Computed values

tetragonal lanthanum oxybromide (P4/nmm) by DFT-r2SCAN -> density 5.95 g/cm³, energy above competing phases -161 meV/atom, cohesive energy 6.00 eV/atom [measured: density = 6.11 g/cm³ (PbFCl type, X-ray density from lattice constants, X-ray diffraction)]